Calculated properties

At the PBEsol level, Mn₂Fe₃Ga₃ [Pmmm] shows an EPC constant λ for minority-spin electrons of 0.69 and a transport EPC parameter in the minority spin channel of 0.65.
According to PBEsol + spin-orbit coupling, YZnSn [P6₃/mmc] has an electron–phonon coupling constant λ of 0.13, a partial λ of the lowest three phonon branches relative to λ_tot of 10 %, a superconducting transition temperature of 0.00 K, an anisotropic superconducting transition temperature of 0.00 K, an electronic heat capacity coefficient renormalised by electron-phonon coupling of 1.4 mJ/(K² mol of formula units) and a Fermi-level density of states g(EF) summed over spin of 0.17 per eV per atom.
According to PBEsol + spin-orbit coupling, NiAs-type IrSn has an electron–phonon coupling constant λ of 0.38, a partial λ of the lowest three phonon branches relative to λ_tot of 60 %, a superconducting transition temperature of 0.11 K, an anisotropic superconducting transition temperature of 0.14 K, a Tc^McMillan of 0.13 K and an Allen–Dynes Tc of 0.13 K.
At the PBEsol + spin-orbit coupling level, WNiP₂ [P6₃/mmc] shows an electron–phonon coupling constant λ of 0.30, a partial λ of the lowest three phonon branches relative to λ_tot of 50 %, a superconducting transition temperature of 0.00 K, an anisotropic superconducting transition temperature of 0.00 K, an electronic heat capacity coefficient renormalised by electron-phonon coupling of 3.1 mJ/(K² mol of formula units) and a Fermi-level density of states g(EF) summed over spin of 0.25 per eV per atom.